DFT results

1. Ba6Ag2O [P2_1/c, No. 14]: r2SCAN meta-GGA electron population outside the atomic regions per formula unit 0.10
2. Y12MgCo6 [Im-3]: r2SCAN meta-GGA electron population outside the atomic regions per formula unit 1.28
3. Y4C2O [Imma, No. 74]: r2SCAN meta-GGA electron population outside the atomic regions per formula unit 0.60
4. CaMg8Cu4 [I4/mmm, No. 139]: r2SCAN meta-GGA electron population outside the atomic regions per formula unit 0.03